When La4Ru4Si3Ge [I4mm] (at 0.5 GPa) is calculated with r2SCAN meta-GGA, the min. optical phonon freq. at Γ (imag. as negative) is 84.91 1/cm. When BaO [P63mc] is calculated with r²SCAN+D3(BJ)-ATM, the min. optical phonon freq. at Γ (imag. as negative) is 42.42 1/cm, the mean electronic dielectric constant ε∞ is 3.645, the long-wavelength refractive index n∞ averaged over polarisation directions is 1.909 and the refractive index difference ne − no is 0.028. In experiments on BaO (Fm-3m), the refractive index is 1.98 (at 589 nm, made by fusion). In experiments on BaO (rocksalt, Fm-3m), the electronic permittivity is 3.83. We ran r2SCAN meta-GGA on W2TiSiC4 [P3m1] (+2% biaxial strain in the (0001) plane) and found that its min. optical phonon freq. at Γ (imag. as negative) is 68.04 1/cm. We ran PET-MAD-S 1.6 (machine-learned potential) on Ag2HgSiSe4 [I-42m] (+2.25% shear strain between [110] and [001]) and found that its min. optical phonon freq. at Γ (imag. as negative) is 16.81 1/cm.